{"formula": "monoclinic Ac2PrCs3Te6", "sg": "C2/m", "xc": "r²SCAN+rVV10", "heat of formation [eV/atom]": -1.75}
{"formula": "monoclinic CdCu2SiSe2S2", "sg": "C2", "xc": "r²SCAN + SOC", "remark": "The undoped crystal's own electrons and holes change the coefficient by 10 μV/K or more up to 10¹⁸ per cm³ at 900 K, and the second set's often at heavier doping and lower temperature too. Those values hang on the gap, and on giving electrons and holes the same relaxation time. r2SCAN usually makes a gap too narrow. HSE06 gives these bands a gap of 1.85 eV", "Seebeck coefficient along the most conductive principal axis at 600 K without doping [μV/K]": -595, "Seebeck coefficient along the most conductive principal axis at 900 K without doping [μV/K]": -409, "thermopower S at 600 K (undoped, direction of second-highest electrical conductivity) [μV/K]": -618, "thermopower S at 900 K (undoped, direction of second-highest electrical conductivity) [μV/K]": -405, "intrinsic Seebeck coefficient along the least conductive principal axis at 600 K [μV/K]": -694, "intrinsic Seebeck coefficient along the least conductive principal axis at 900 K [μV/K]": -447}
{"formula": "bulk 2H-tungsten diselenide", "case": "Mo_i migration, doubly positive, unpaired electrons: 4", "xc": "HSE06 hybrid DFT", "remark": "r2SCAN's barrier changed by -0.13 eV from the smaller supercell to the larger, so it may not be converged in the cell's size", "barrier to migration along the (0 0 1) plane [eV]": 0.85}
{"formula": "monoclinic Ni2Ir4W5Mo", "sg": "Cm", "xc": "r2SCAN meta-GGA", "unit-cell edge length a [Å]": 26.71, "lattice constant b [Å]": 2.754, "lattice parameter c [Å]": 4.783, "ρ_calc [g/cm3]": 18.24, "average nearest-neighbor distance [Å]": 2.683, "interaxial angle β in the conventional cell [°]": 100.3}
{"formula": "trigonal In2BP2Sb", "sg": "P3m1", "xc": "PBEsol+D3(BJ)", "average volume per atom [Å^3/atom]": 22.1}
{"formula": "AgS", "sg": "F-43m", "xc": "r2SCAN meta-GGA", "ρ_calc [g/cm3]": 5.15, "formation energy with respect to competing phases [meV per atom]": 228, "energy of cohesion [eV/atom]": 2.77, "D(E_F) [per eV per atom]": 0.94}
{"formula": "Bi25FeO39", "sg": "P1", "xc": "Meep, on r²SCAN+U with the gap of HSE06", "extinction ratio of the wire-grid polariser at a wavelength of 365 nm [dB]": 0.6, "wire-grid transmission for the passed polarisation at 365 nm [%]": 96}
{"formula": "DyFeO3 orthoferrite", "xc": "r²SCAN+U", "mean atoms-in-molecules (AIM) charge on Dy [e]": 2.20, "mean atoms-in-molecules (AIM) charge on Fe [e]": 1.89, "mean atoms-in-molecules (AIM) charge on O [e]": -1.36}